DFT results

Q: What does r²SCAN+SOC give for rhombohedral GaO₆RhZn₃ (R3m) (remark: The undoped crystal's own electrons and holes change the coefficient by 10 μV/K or more up to 10¹⁸ per cm³ at 600 K and up to 10¹⁹ at 900 K, and the second set's often at heavier doping and lower temperature too. Those values, of which some even have their sign reversed, hang on the gap, and on giving electrons and holes the same relaxation time. r2SCAN usually makes a gap too narrow. HSE06 gives these bands a gap of 2.30 eV; The holes are so heavy that they may hop rather than move in bands, which the calculation assumes)?
A: The Seebeck coefficient Sa of the undoped material at 600 K is -612 μV/K, the Seebeck coefficient Sa of the undoped material at 900 K is -412 μV/K, the intrinsic c-axis thermopower at 600 K is -712 μV/K and the intrinsic c-axis thermopower at 900 K is -477 μV/K.

Q: What does r2SCAN give for cubic O₃W (Pm3̄m)?
A: The modulus of rigidity is 138 GPa, the Young's modulus (Y) is 351 GPa, the Poisson coefficient is 0.27, the crystal density is 7.04 g/cm^3, the incompressibility K is 256 GPa and the universal elastic anisotropy index is 2.8.
When O3W (P21/c) is measured, the density is 7.16 g/cm³ (specific gravity) and the bulk modulus is 27 GPa.

Q: What does MACE-MPA-0 (machine-learned potential) give for tetragonal CaO₅Sr₄ (I4/m)?
A: The heat of formation is -2.89 eV atom⁻¹.

Q: What does r2SCAN give for hexagonal CGeTiV (P6̄m2)?
A: The mean Bader basin volume V_Bader of Ti is 9.2 Å^3, the mean Bader basin volume V_Bader of V is 9.1 Å^3, the mean Bader basin volume V_Bader of Ge is 19.8 Å^3 and the mean Bader basin volume V_Bader of C is 11.9 Å^3.

Q: What does r2SCAN give for orthorhombic TiW₃ (Immm)?
A: The superconducting gap Δ is 0.026 meV, the London penetration depth λL is 40 nm, the coherence length ξ is 3000 nm, the renormalized Sommerfeld coefficient γ0(1 + λep) is 9.8 mJ/(K² mol of formula units), the density of states at the Fermi level for both spins is 0.76 per eV per atom and the plasma energy ħω_p is 5.8 eV.

Q: What does r²SCAN+U give for rhombohedral CaCrO₁₂P₃Ti (R3c)?
A: The K/μ is 2.11, the longitudinal speed of sound is 8.60 km s⁻¹, the transverse wave speed cT is 4.63 km s⁻¹, the average sound velocity is 5.17 km s⁻¹, the θD is 661 K and the κL,min is 1.8 W/m·K.

Task: estimate the r²SCAN+rVV10 with HSE06 band edges result for Fm-3m SrF2(110) on Fm-3m CaS(100).
Answer: VBO (SrF₂ relative to CaS) -5.25 eV and CBO (SrF₂ relative to CaS) 0.42 eV

Q: What does HSE06 give for rhombohedral MoO₆TiV₂ (R3) (remark: doubtful)?
A: The total magnetic moment per atom is 0.20 μB per atom.

Task: estimate the r2SCAN result for tetragonal CoCrRh₂ (I4/mmm).
Answer: Co NQCC (absolute value) 20.2 MHz, highest NQR transition frequency for Co 4.33 MHz, Vzz at the Rh nucleus 5.19 ×10²¹ V/m² and (Vxx − Vyy)/Vzz at the Rh site 0.00

Q: What does r²SCAN+DMFT at 600 K with a fixed double counting give for tetragonal Co₈Pd (I4/mmm) (double counting: fixed, bands: r2scan, kelvin: 600)?
A: The minimum of the magnetic-ion character at the VBM and at the CBM (DMFT, 0 if gapless or if the gap is set by a wide band) is 0.00 %.

Task: estimate the r²SCAN+rVV10 result for BaIn2Te2S2 (Cccm) (at 300 K).
Answer: lattice thermal conductivity along the a axis 2.1 W/m·K, phonon thermal conductivity along b 1.1 W/m·K and lattice thermal conductivity along [001] 0.99 W/m·K

Task: estimate the r²SCAN+rVV10 shifted to the HSE06 gap result for monoclinic C₁₀H₉ClN₂O₄ (Pc).
Answer: optical absorption edge at 1 μm⁻¹ (direct transitions only) 3.80 eV, calculated offset of the absorption onset above the band gap 0.08 eV, optical absorption edge at 10 μm⁻¹ (direct transitions only) 3.84 eV, α_dir(589 nm) 0.00 per μm and ideal PCE at 0.5 μm absorber thickness (direct transitions only) 0.3 %

Q: What does HSE06 give for the Li_Be–V_Be pair in bromellite (BeO) (remark: Li_Be–v_Be(+2) can rearrange into a lower defect; the host may rearrange around Li_Be–v_Be(+2); Li_Be–v_Be can rearrange into a lower defect)?
A: The association energy for Li_Be (q = +1) + V_Be (q = +1) ⇌ (Li_Be–V_Be) (q = +2) (energy cost of separating the pair) is 0.24 eV.

Q: What does r²SCAN+U give for Mg3NiO4 (Pm-3m) (at 300 K)?
A: The median mean free path of heat-carrying phonons is 200 nm, the median velocity of the phonons responsible for heat conduction is 5.2 km s⁻¹ and the median phonon scattering time for heat-carrying modes is 35 ps.

Task: estimate the r²SCAN+rVV10 with HSE06 band edges result for the TiB (101) (Pnma)/Mg₂Ge (111) (Fm3̄m) interface (remark: this method failed a lab check: a barrier's change between two metals on one substrate).
Answer: n-type SBH -0.10 eV and p-type SBH 0.52 eV

Task: estimate the HSE06 result for triclinic C₁₆H₁₈ClN₃O (P1̄).
Answer: calculated band-gap energy 3.25 eV